{"compound": "Ga2CrVO6(11-20) surface", "space_group": "R3, #146", "system": "terminated by O over 2 O, from the bulk band edges", "method": "r²SCAN+U", "surface electron affinity [eV]": 4.42}
{"compound": "C12H24S4", "space_group": "P2_1, #4", "method": "HSE06", "calculated band gap [eV]": 5.42}
{"compound": "Sn2TeS6", "space_group": "P-31m, #162", "method": "r²SCAN and r²SCAN+rVV10", "highest polar longitudinal frequency [cm-1]": 346}
{"compound": "GaAl3As4", "space_group": "P-43m, #215", "method": "r²SCAN", "remark": "without LO-TO splitting", "top optical phonon [cm⁻¹]": 380}
{"compound": "Pb2MnWO6", "space_group": "Fm-3m, #225", "method": "r²SCAN+U", "field gradient Vzz (Pb) [×10²¹ V/m²]": 0.00, "field gradient Vzz (Mn) [×10²¹ V/m²]": -0.008, "field gradient's asymmetry (Mn)": 0.00, "quadrupole coupling size (Mn) [MHz]": 0.067, "highest NQR line (Mn) [MHz]": 0.020, "field gradient Vzz (W) [×10²¹ V/m²]": -0.037}
{"compound": "NbO(AsO4)", "space_group": "P4/n, #85", "method": "r²SCAN", "remark": "without LO-TO splitting", "top optical phonon [cm⁻¹]": 980}
{"compound": "α-Mg2C3", "method": "r²SCAN+D3(BJ)-ATM", "static permittivity": 10.0}
{"compound": "SrHfVO5", "space_group": "C2/c, #15", "method": "r²SCAN+U", "electrons per atom (filled shells, Hf 5d)": 1.7, "band centre from the valence band top (filled shells, Hf 5d) [eV]": -5.18, "electrons per atom (filled shells, V 3d)": 3.0, "band centre from the valence band top (filled shells, V 3d) [eV]": -4.32, "electrons per atom (filled shells, O 2p)": 5.0, "band centre from the valence band top (filled shells, O 2p) [eV]": -4.34}
{"compound": "NaCl-type DyS", "method": "r²SCAN", "volume [Å³ per atom]": 20.8}
{"compound": "VMo2AlC2", "space_group": "P6_3/mmc, #194", "method": "GGA-PBEsol", "remark": "without LO-TO splitting", "top optical phonon [cm⁻¹]": 737}
{"compound": "Cs2NiP2", "space_group": "Cmcm, #63", "method": "r²SCAN+rVV10", "mean Bader basin volume (Cs) [Å³]": 36.2, "mean Bader basin volume (Ni) [Å³]": 14.9, "mean Bader basin volume (P) [Å³]": 29.1}
{"compound": "LaFeZr2N4", "space_group": "Cmcm, #63", "method": "r²SCAN", "remark": "metallic, and in good metals electrons carry most of the heat", "bulk over shear modulus": 1.84, "longitudinal sound speed [km/s]": 6.99, "transverse sound speed [km/s]": 3.92, "mean sound speed [km/s]": 4.37, "Debye temperature [K]": 554, "minimum lattice thermal conductivity [W/(m K)]": 1.5}
{"compound": "Zr4AlSi", "space_group": "I422", "method": "r²SCAN", "quadrupole coupling size (Al) [MHz]": 10.0, "highest NQR line (Al) [MHz]": 3.00, "field gradient Vzz (Si) [×10²¹ V/m²]": 2.45, "field gradient's asymmetry (Si)": 0.00}
{"compound": "ScIr2Ga", "space_group": "P4/mmm", "method": "r²SCAN", "absorption of a small sphere in water (400 to 700 nm) [μm²/μm³]": 13, "absorption of a small sphere in water (700 to 1350 nm) [μm²/μm³]": 5.0}
{"compound": "BiGaZrO5", "space_group": "P2_1/c, #14", "method": "r²SCAN+rVV10", "energy of formation [eV per atom]": -2.48}
{"compound": "SrCaMo2O8", "space_group": "I-4", "system": "1 + 1 superlattice", "method": "GGA-PBEsol", "calculated band gap [eV]": 3.55}
{"compound": "CrO2", "space_group": "Pnma, #62", "method": "r²SCANh", "largest atomic moment [μB]": 1.80, "magnetisation [T]": 0.75, "lead of parallel spins over the best other order [meV per magnetic atom]": 41, "experimental value": "CrO2 (rutile, P42/mnm): saturation magnetisation = 0.647 T (293 K)"}
{"compound": "Hf2IrRhPd2Ga2", "space_group": "P-4m2", "method": "GGA-PBEsol", "volume [Å³ per atom]": 15.7}
{"compound": "layered antiperovskite Na4OI2 (001) on top of cubic InP (110)", "method": "r²SCAN+rVV10", "work of separation [J/m²]": 0.194, "shortest distance across [Å]": 3.28, "interface dipole [eV]": -0.472}
{"compound": "CsAu3S2", "space_group": "P-3m1, #164", "system": "holes", "method": "r²SCAN with spin–orbit coupling", "Seebeck coefficient at 300 K (doping 1e+18 per cm³) [μV/K]": 501, "Seebeck coefficient at 300 K (doping 1e+19 per cm³) [μV/K]": 305, "Seebeck coefficient at 300 K (doping 1e+20 per cm³) [μV/K]": 129, "Seebeck coefficient at 300 K (doping 1e+21 per cm³) [μV/K]": 37}
{"compound": "TiNiSi-type LaPdSn(001) surface", "system": "t_film = 11.9 Å", "method": "r²SCAN", "work function [eV]": 2.93}
{"compound": "SrPr2Sc2O7", "space_group": "I4/mmm, #139", "method": "r²SCAN", "hole mass (in the ab plane) [m_e]": 2.6, "hole mass (along c) [m_e]": 1.2}
{"compound": "In2Ga3As2Bi3", "space_group": "Imm2, #44", "system": "lattice parameters set to In2Ga3As2Sb3 values", "method": "r²SCAN", "mean distance to the nearest neighbour [Å]": 2.613, "mean distance from the Bi site to its 4 nearest neighbours [Å]": 2.719}
{"compound": "Y2Rh2Al", "space_group": "Immm", "method": "r²SCAN", "density [g/cm³]": 6.79, "energy above competing phases [meV/atom]": -20, "cohesive energy [eV/atom]": 5.49, "states at Fermi level [per eV per atom]": 0.50}
{"compound": "Pt5Ag", "space_group": "P-3m1", "method": "r²SCAN", "energy of formation [eV per atom]": -0.01}
{"compound": "NiCu2Zn", "space_group": "P4/mmm, #123", "method": "r²SCAN", "field gradient Vzz (Ni) [×10²¹ V/m²]": -2.32, "field gradient's asymmetry (Ni)": 0.00, "quadrupole coupling size (Ni) [MHz]": 9.09, "highest NQR line (Ni) [MHz]": 4.55, "field gradient Vzz (Cu) [×10²¹ V/m²]": 2.84, "field gradient's asymmetry (Cu)": 0.86}
{"compound": "La2AgS4", "space_group": "P2_1/c, #14", "method": "HSE06", "calculated band gap [eV]": 2.68}
{"compound": "MoTiSiGe3", "space_group": "C2, #5", "system": "(010) biaxial strain, ε = -1.5%", "method": "r²SCAN", "longest distance from Si to its first shell of neighbours [Å]": 3.336, "strain normal to the (010) plane [%]": 1.577}
{"compound": "CuMnTe4", "space_group": "P21/c", "method": "r²SCAN+rVV10", "sizes of spin moments (with spin-orbit coupling, Mn) [μB]": 4.20, "net spin moment (with spin-orbit coupling) [μB per formula unit]": 4.12}
{"compound": "YNi2", "space_group": "Fd-3m", "method": "r²SCAN", "density [g/cm³]": 7.59, "energy above competing phases [meV/atom]": 5, "cohesive energy [eV/atom]": 4.84, "states at Fermi level [per eV per atom]": 0.39}
{"compound": "Cr2Cu3Sb4", "space_group": "P6_3/mmc, #194", "method": "r²SCAN", "net moment [μB per atom]": 0.00}
{"compound": "antifluorite Li2O", "system": "uniaxial [001] strain of -0.5%", "method": "DD-RSH-CAM", "remark": "doubtful: differences from other cells or methods may come from unequal k-meshes, smearings or other settings", "calculated smallest direct gap [eV]": 9.222}